Simulation summary

According to r²SCAN, PtRh8Cr2 (C2/m, No. 12) has a D(E_F) with spin-orbit interaction of 1.04 per eV per atom and a SOC-corrected cohesive energy of 5.02 eV atom⁻¹.

At the r²SCAN level, Au3NiBa8 (C222, No. 21) shows a D(E_F) with spin-orbit interaction of 0.74 per eV per atom.